| Compound | Space group | Method | Remark | Result |
|---|---|---|---|---|
| monoclinic V2Gd5O12 | C2, No. 5 | r2SCAN+U | - | E_hull 8 meV/atom; mass per unit volume 7.10 g cm⁻³ |
| NaAcBe2H8 | P-3 | r²SCAN | - | E_hull 15 meV/atom; cohesive energy 2.95 eV atom⁻¹; mass per unit volume 3.27 g cm⁻³; DFT+SOC formation energy -0.373 eV atom⁻¹ |
| tetragonal CrGeVO6 | P4_2nm, No. 102 | r2SCAN+U | - | E_hull 58 meV/atom; mass per unit volume 5.19 g cm⁻³ |
| monoclinic AlBa2LiO4 | P2_1/m, No. 11 | r²SCAN | - | E_hull 0.0 meV/atom; cohesive energy 5.49 eV atom⁻¹; mass per unit volume 5.07 g cm⁻³ |
| monoclinic NpRb2Cl4F2 | C2/m, No. 12 | r2SCAN+U | - | E_hull 13 meV/atom; mass per unit volume 3.97 g cm⁻³ |
| hexagonal Be4KSbO7 | P6_3mc, No. 186 | r²SCAN | - | E_hull 0.0 meV/atom; cohesive energy 5.50 eV atom⁻¹; mass per unit volume 4.42 g cm⁻³; DFT+SOC formation energy -2.539 eV atom⁻¹ |
| AgMn2InSe4 | I-42m | r2SCAN+rVV10 | - | E_hull 13 meV/atom; cohesive energy 3.64 eV atom⁻¹; mass per unit volume 5.18 g cm⁻³ |
| cubic WCsF7 | Pa-3, No. 205 | r²SCAN | - | E_hull 0.0 meV/atom; cohesive energy 4.67 eV atom⁻¹; mass per unit volume 4.97 g cm⁻³; DFT+SOC formation energy -3.015 eV atom⁻¹ |
| monoclinic Cu2Mg3As3O12 | C2/c, No. 15 | r²SCAN | - | E_hull 0.0 meV/atom; cohesive energy 4.61 eV atom⁻¹; mass per unit volume 4.32 g cm⁻³ |
| monoclinic Ra2CaB2O6 | C2/m, No. 12 | r²SCAN | - | E_hull 0.0 meV/atom; cohesive energy 6.16 eV atom⁻¹; mass per unit volume 6.34 g cm⁻³; DFT+SOC formation energy -3.033 eV atom⁻¹ |
| rhombohedral MgThAsN | R-3m, No. 166 | r²SCAN | - | E_hull 0.0 meV/atom; cohesive energy 5.31 eV atom⁻¹; mass per unit volume 7.06 g cm⁻³; DFT+SOC formation energy -1.484 eV atom⁻¹ |
| monoclinic IrAgI4 | C2/m, No. 12 | r2SCAN+rVV10 | - | E_hull 42 meV/atom; cohesive energy 2.94 eV atom⁻¹; mass per unit volume 7.23 g cm⁻³; DFT+SOC formation energy -0.159 eV atom⁻¹ |
| trigonal OsCuF6 | P-31c, No. 163 | r2SCAN+U | - | E_hull 29 meV/atom; mass per unit volume 5.89 g cm⁻³; DFT+SOC formation energy -1.882 eV atom⁻¹ |
| Y2In3PuTe6 | C2/m | r2SCAN+rVV10 | - | E_hull 32 meV/atom; cohesive energy 4.03 eV atom⁻¹; mass per unit volume 6.30 g cm⁻³; DFT+SOC formation energy -1.063 eV atom⁻¹ |
| rhombohedral BiLuO3 | R3c, No. 161 | r²SCAN | - | E_hull 42 meV/atom; cohesive energy 5.56 eV atom⁻¹; mass per unit volume 9.41 g cm⁻³; DFT+SOC formation energy -2.437 eV atom⁻¹ |
| cubic TaCrF6 | Fm-3m, No. 225 | r2SCAN+U | - | E_hull 164 meV/atom; mass per unit volume 3.84 g cm⁻³; DFT+SOC formation energy -2.984 eV atom⁻¹ |
| orthorhombic ScSrRbF6 | Imma, No. 74 | r²SCAN | - | E_hull 69 meV/atom; cohesive energy 5.27 eV atom⁻¹; mass per unit volume 3.48 g cm⁻³ |
| Ce2PaO4Se | P4/mmm | r2SCAN+U | - | E_hull 16 meV/atom; mass per unit volume 7.76 g cm⁻³ |
| Cs3Ca(AsO4)2 | C2/m | r²SCAN | - | E_hull 56 meV/atom; cohesive energy 4.25 eV atom⁻¹; mass per unit volume 4.50 g cm⁻³ |
| monoclinic VSrBaS4 | P2_1/m, No. 11 | r2SCAN+rVV10 | - | E_hull 41 meV/atom; cohesive energy 4.93 eV atom⁻¹; mass per unit volume 3.70 g cm⁻³ |
| tetragonal VHoO4 | I4_1/a, No. 88 | r²SCAN | 4f levels left out | E_hull 22 meV/atom; mass per unit volume 6.68 g cm⁻³ |
| monoclinic Ni2CuK3F9 | C2/m, No. 12 | r2SCAN+U | - | E_hull 7 meV/atom; mass per unit volume 4.00 g cm⁻³ |
| tetragonal YbTe2 | P4/nmm, No. 129 | r2SCAN+rVV10 | - | E_hull 46 meV/atom; cohesive energy 3.66 eV atom⁻¹; mass per unit volume 8.18 g cm⁻³; DFT+SOC formation energy -1.248 eV atom⁻¹ |
| NaTlUBr6 | P-31c | r2SCAN+U | - | E_hull 13 meV/atom; mass per unit volume 4.63 g cm⁻³ |
| C11H12N4 | C2/c | r2SCAN+rVV10 | - | E_hull 228 meV/atom; cohesive energy 4.88 eV atom⁻¹; mass per unit volume 1.36 g cm⁻³ |
| monoclinic Co3MgNa2O8 | C2/m, No. 12 | r2SCAN+U | - | E_hull 49 meV/atom; mass per unit volume 4.05 g cm⁻³ |
| Li3PaPu3S8 | R-3m | r²SCAN | - | E_hull 33 meV/atom; cohesive energy 4.87 eV atom⁻¹; mass per unit volume 5.93 g cm⁻³; DFT+SOC formation energy -1.889 eV atom⁻¹ |
| monoclinic ordered Sb2Te1.5Se1.5 | Cm, No. 8 | r2SCAN+rVV10 | - | E_hull 3 meV/atom; cohesive energy 2.89 eV atom⁻¹; mass per unit volume 6.11 g cm⁻³; DFT+SOC formation energy -0.205 eV atom⁻¹ |
| triclinic RaSc2Se4O12 | P-1, No. 2 | r²SCAN | - | E_hull 0.0 meV/atom; cohesive energy 4.81 eV atom⁻¹; mass per unit volume 4.43 g cm⁻³; DFT+SOC formation energy -1.981 eV atom⁻¹ |
| monoclinic Zn4Cu5Te3O18 | C2/c, No. 15 | r2SCAN+U | - | E_hull 27 meV/atom; mass per unit volume 6.17 g cm⁻³; DFT+SOC formation energy -1.200 eV atom⁻¹ |
| cryolite-type GaNa3F6 | - | r²SCAN | - | E_hull 0.0 meV/atom; cohesive energy 4.16 eV atom⁻¹; mass per unit volume 3.48 g cm⁻³ |
| hexagonal Ba3As2P | P-62m, No. 189 | r2SCAN+rVV10 | - | E_hull 9 meV/atom; cohesive energy 4.01 eV atom⁻¹; mass per unit volume 4.72 g cm⁻³ |